formula & space group & functional & result \\
\hline
Ho2Au2Sn & P42/mnm & DFT (r2SCAN) & interband part of Im ε(ω) at a photon energy of 3 eV 14; interband part of Im ε(ω) at a photon energy of 5 eV 5.7 \\
CuAgSn & Immm & DFT (r2SCAN) & interband part of Im ε(ω) at a photon energy of 0.5 eV 133; interband part of Im ε(ω) at a photon energy of 0.75 eV 79; interband part of Im ε(ω) at a photon energy of 1 eV 48; interband part of Im ε(ω) at a photon energy of 1.25 eV 34; interband part of Im ε(ω) at a photon energy of 1.5 eV 20; interband part of Im ε(ω) at a photon energy of 2 eV 8.6 \\
lanthanum ruthenium iodide La$_{3}$RuI$_{3}$ & No. 11 & r2SCAN+rVV10 & interband part of Im ε(ω) at a photon energy of 0.5 eV 14; interband part of Im ε(ω) at a photon energy of 0.75 eV 6.6; interband part of Im ε(ω) at a photon energy of 1 eV 9.9; interband part of Im ε(ω) at a photon energy of 1.25 eV 6.3; interband part of Im ε(ω) at a photon energy of 1.5 eV 4.6; interband part of Im ε(ω) at a photon energy of 2 eV 4.4 \\
Nb-Rh compound Nb$_{5}$Rh & No. 65 & DFT (r2SCAN) & interband part of Im ε(ω) at a photon energy of 0.5 eV 105; interband part of Im ε(ω) at a photon energy of 0.75 eV 77; interband part of Im ε(ω) at a photon energy of 1 eV 61; interband part of Im ε(ω) at a photon energy of 1.25 eV 59; interband part of Im ε(ω) at a photon energy of 1.5 eV 50; interband part of Im ε(ω) at a photon energy of 2 eV 28 \\
BaMgZnIn2 & I-4m2 & DFT (r2SCAN) & interband part of Im ε(ω) at a photon energy of 0.5 eV 33; interband part of Im ε(ω) at a photon energy of 0.75 eV 22; interband part of Im ε(ω) at a photon energy of 1 eV 19; interband part of Im ε(ω) at a photon energy of 1.25 eV 16; interband part of Im ε(ω) at a photon energy of 1.5 eV 13; interband part of Im ε(ω) at a photon energy of 2 eV 22 \\
Au-Sn-Bi compound Au$_{2}$SnBi & No. 6 & DFT (r2SCAN) & interband part of Im ε(ω) at a photon energy of 3 eV 11; interband part of Im ε(ω) at a photon energy of 5 eV 4.8 \\
praseodymium ruthenium silicide PrRuSi & No. 129 & DFT (r2SCAN) & interband part of Im ε(ω) at a photon energy of 3 eV 12; interband part of Im ε(ω) at a photon energy of 5 eV 10 \\
W-Mo-Al compound W$_{5}$Mo$_{6}$Al & No. 71 & DFT (r2SCAN) & interband part of Im ε(ω) at a photon energy of 3 eV 24; interband part of Im ε(ω) at a photon energy of 5 eV 20 \\
La-Ni-Rh compound La$_{3}$Ni$_{2}$Rh$_{7}$ & No. 166 & DFT (r2SCAN) & interband part of Im ε(ω) at a photon energy of 3 eV 17; interband part of Im ε(ω) at a photon energy of 5 eV 8.2 \\
W-Pd-Ag compound WPd$_{2}$Ag & No. 123 & DFT (r2SCAN) & interband part of Im ε(ω) at a photon energy of 3 eV 20; interband part of Im ε(ω) at a photon energy of 5 eV 8.4 \\
Nb-Rh-Pt compound NbRhPt$_{2}$ & No. 123 & DFT (r2SCAN) & interband part of Im ε(ω) at a photon energy of 0.5 eV 41; interband part of Im ε(ω) at a photon energy of 0.75 eV 53; interband part of Im ε(ω) at a photon energy of 1 eV 40; interband part of Im ε(ω) at a photon energy of 1.25 eV 31; interband part of Im ε(ω) at a photon energy of 1.5 eV 30; interband part of Im ε(ω) at a photon energy of 2 eV 42 \\
Ca2AgBi & P4/mmm & r2SCAN+rVV10 & interband part of Im ε(ω) at a photon energy of 3 eV 8.1; interband part of Im ε(ω) at a photon energy of 5 eV 5.5 \\
Zr$_{6}$ON & No. 155 & DFT (r2SCAN) & interband part of Im ε(ω) at a photon energy of 3 eV 14; interband part of Im ε(ω) at a photon energy of 5 eV 7.9 \\
Sr-Mg-Pt-Ga compound SrMgPt$_{2}$Ga & No. 119 & DFT (r2SCAN) & interband part of Im ε(ω) at a photon energy of 3 eV 9.4; interband part of Im ε(ω) at a photon energy of 5 eV 3.9 \\
Zr-Cu-Ag compound Zr$_{2}$Cu$_{2}$Ag & No. 127 & DFT (r2SCAN) & interband part of Im ε(ω) at a photon energy of 3 eV 14; interband part of Im ε(ω) at a photon energy of 5 eV 7.4 \\
yttrium scandium sulfide Y$_{6}$ScS$_{8}$ & No. 225 & DFT (r2SCAN) & interband part of Im ε(ω) at a photon energy of 3 eV 0.75; interband part of Im ε(ω) at a photon energy of 5 eV 3.4 \\
Hf-Rh-Sn compound HfRh$_{2}$Sn$_{2}$ & No. 59 & DFT (r2SCAN) & interband part of Im ε(ω) at a photon energy of 0.5 eV 30; interband part of Im ε(ω) at a photon energy of 0.75 eV 24; interband part of Im ε(ω) at a photon energy of 1 eV 24; interband part of Im ε(ω) at a photon energy of 1.25 eV 22; interband part of Im ε(ω) at a photon energy of 1.5 eV 20; interband part of Im ε(ω) at a photon energy of 2 eV 14 \\
Ta-Fe-Pd compound TaFe$_{4}$Pd & No. 216 & DFT (r2SCAN) & interband part of Im ε(ω) at a photon energy of 3 eV 14; interband part of Im ε(ω) at a photon energy of 5 eV 10 \\
Heusler InPd$_{2}$Gd & - & DFT (r2SCAN) & interband part of Im ε(ω) at a photon energy of 3 eV 7.9; interband part of Im ε(ω) at a photon energy of 5 eV 7.6 \\
Hf-Zn-Ga compound Hf$_{3}$Zn$_{2}$Ga$_{2}$ & No. 71 & DFT (r2SCAN) & interband part of Im ε(ω) at a photon energy of 3 eV 12; interband part of Im ε(ω) at a photon energy of 5 eV 15 \\
NbNiRuPt & Pmmm & DFT (r2SCAN) & interband part of Im ε(ω) at a photon energy of 0.5 eV 29; interband part of Im ε(ω) at a photon energy of 0.75 eV 31; interband part of Im ε(ω) at a photon energy of 1 eV 36; interband part of Im ε(ω) at a photon energy of 1.25 eV 49; interband part of Im ε(ω) at a photon energy of 1.5 eV 57; interband part of Im ε(ω) at a photon energy of 2 eV 45 \\
calcium indium telluride CaInTe$_{2}$ & No. 123 & r2SCAN+rVV10 & interband part of Im ε(ω) at a photon energy of 0.5 eV 0.00; interband part of Im ε(ω) at a photon energy of 0.75 eV 0.00; interband part of Im ε(ω) at a photon energy of 1 eV 0.00; interband part of Im ε(ω) at a photon energy of 1.25 eV 0.00; interband part of Im ε(ω) at a photon energy of 1.5 eV 0.49; interband part of Im ε(ω) at a photon energy of 2 eV 8.9 \\
NdCoAsO & P4/nmm & DFT (r2SCAN) & interband part of Im ε(ω) at a photon energy of 0.5 eV 3.7; interband part of Im ε(ω) at a photon energy of 0.75 eV 1.7; interband part of Im ε(ω) at a photon energy of 1 eV 4.7; interband part of Im ε(ω) at a photon energy of 1.25 eV 6.0; interband part of Im ε(ω) at a photon energy of 1.5 eV 9.8; interband part of Im ε(ω) at a photon energy of 2 eV 9.0 \\
calcium yttrium zinc silicide CaY$_{2}$Zn$_{4}$Si$_{4}$ & No. 71 & DFT (r2SCAN) & interband part of Im ε(ω) at a photon energy of 0.5 eV 23; interband part of Im ε(ω) at a photon energy of 0.75 eV 22; interband part of Im ε(ω) at a photon energy of 1 eV 17; interband part of Im ε(ω) at a photon energy of 1.25 eV 19; interband part of Im ε(ω) at a photon energy of 1.5 eV 21; interband part of Im ε(ω) at a photon energy of 2 eV 18 \\